First-principles data

Within GAM, VHf₃C₄ [Pm3̄m] is found to have a unit cell volume (Z = 1) of 92.55 Å³.

RuMoV₂ [Fm3̄m] was studied in WC, where its unit cell volume equals 217.9 Å³, its number of formula units Z equals 4 and its volume per atom equals 13.62 Å³.

Zn₃Ir₂NiLa₃ [P6̄2m] was studied in DFT-PBEsol, where its unit cell volume (9 atoms) equals 178.2 Å³.

Within DFT-HSE06, Pt₃K₂S₄ [Fmmm] is found to have a unit cell volume of 881.3 Å³, a number of formula units Z of 4 and a volume per atom of 24.48 Å³.